First-principles data

| Formula | Symmetry | Functional | Result |
|---|---|---|---|
| MgHgSe2 | Pmn2_1, no. 31 | PBEsol | unit cell volume 220.1 Å³; number of formula units Z 2 |
| ScBiO3 | R-3 | PBEsol | volume of the conventional unit cell (hexagonal axes, Z = 6) 409.3 Å³ |
| MnWBr4 | P1, no. 1 | r²SCAN+U+rVV10 | unit cell volume (Z = 2) 361.0 Å³ |
| Ca2AuZn2 | C2/m, no. 12 | r2SCAN | volume of the conventional unit cell (20 atoms) 464.0 Å³ |
| GaAlAsSb | P3m1, no. 156 | PBE | unit cell volume 321.0 Å³; number of atoms in the cell 12 |
| SiAsS | P-1, no. 2 | HSE06+D3 | unit cell volume 143.5 Å³; number of atoms in the cell 6 |
| Rh5Ru | P4/mmm | PBEsol | volume of the unit cell (6 atoms) 80.84 Å³ |
| half-Heusler TiPdGe | - | r²SCAN+rVV10 | conventional cell volume (Z = 4) 205.3 Å³; volume per atom 17.11 Å³ |
| Ba2AgAu6Si | R-3m | r2SCAN | unit cell volume (hexagonal axes) 738.0 Å³; number of formula units Z 3 |
| ThAg2 | P6/mmm, no. 191 | PBE | volume of the conventional unit cell (Z = 1) 69.69 Å³ |
| Cu3Sn | I4/mmm, no. 139 | optB88-vdW | cell volume V 117.0 Å³; number of formula units Z 2 |
| BaCaMg | Imma, no. 74 | r2SCAN | unit cell volume (Z = 4) 515.5 Å³ |
| Cs2Pt3Se4 | Fmmm, no. 69 | r2SCAN | cell volume (Z = 4) 1079 Å³ |
| Cr2SO9 | Cmmm, no. 65 | PBE | volume of the unit cell (Z = 2) 284.7 Å³ |
| Ca3Lu2Ta2Mo3O20 | P2/c, no. 13 | HSE06 | unit cell volume (Z = 2) 754.8 Å³ |
| rocksalt indium monotelluride | - | PBE | unit-cell volume (Z = 4) 247.8 Å³ |
| LaNi2Al | P63/mmc | r2SCAN | volume of the conventional unit cell 147.8 Å³; number of formula units Z 2 |
| Ni2Cu3 | C2/m, no. 12 | r2SCAN | volume of the conventional unit cell (Z = 2) 110.0 Å³ |
| Ba3As4O12Br2 | P-3, no. 147 | r²SCAN+rVV10 | conventional cell volume (21 atoms) 363.5 Å³ |
| EuAu3 | Cmcm | r2SCAN | unit-cell volume 352.0 Å³; number of formula units Z 4 |
| MnCoPtAl | F-43m | r2SCAN | volume of the unit cell 211.7 Å³; number of formula units Z 4 |
| HfCoGe2 | P4/nmm, no. 129 | r²SCAN+rVV10 | cell volume V (8 atoms) 123.6 Å³ |
| FrAgTl | P2_1/m, no. 11 | r2SCAN | cell volume V (6 atoms) 240.8 Å³ |
| CaMgBi | I4/mmm, no. 139 | r²SCAN+rVV10 | volume of the conventional unit cell 334.2 Å³; number of formula units Z 4 |